{"formula": "InSbSe₃", "sg": "Cmc2₁", "case": "isolated sheet, 1 monolayer", "xc": "TM", "surface ionization energy [eV]": 5.18}
{"formula": "B1 ZnO", "case": "+1.5% uniaxial deformation along [001], cell otherwise fixed", "xc": "HSE06", "calculated direct gap E_g,dir [eV]": 3.728, "strain energy per atom [meV atom⁻¹]": 1.643, "uniaxial normal stress (compression negative) [GPa]": 3.510, "measured": "unstrained ZnO (adamantine, P63mc): band gap 3.3 eV (300 K)"}
{"formula": "Si₂SnGe", "sg": "Cc", "case": "-1% uniaxial strain parallel to [001]", "xc": "PBEsol", "lowest zone-center optical phonon frequency (negative if imaginary) [cm⁻¹]": 67.65}
{"formula": "Sb₅Ga₂P₆As", "sg": "R3m", "xc": "HSE06", "remark": "doubtful: it includes the strain energy of another functional's geometry", "formation enthalpy [eV atom⁻¹]": 0.09}
{"formula": "Na2MnF6", "sg": "P-31m", "xc": "PET-OMat-S (machine-learned potential)", "incompressibility [GPa]": 44}
{"formula": "Ca-Ag-Bi compound CaAgBi₂", "sg": "P4/nmm", "xc": "vdW-DF-cx", "volume per atom [A^3/atom]": 26.2}
{"formula": "Ni0.625Mg0.375WO4", "sg": "P2/c", "case": "random alloy", "xc": "r2SCAN+U", "mixing energy [meV atom⁻¹]": 0.6, "solid-solution interaction parameter W [eV per shared site]": 0.014, "density [g/cm³]": 7.53, "relative volume of mixing ΔV_mix/V_Vegard [%]": -0.1}
{"formula": "barium zirconium titanium oxide Ba₂ZrTiO₆", "sg": "Fm3̄m", "xc": "r²SCAN", "heat capacity per unit mass at 300 K [J g⁻¹ K⁻¹]": 0.415}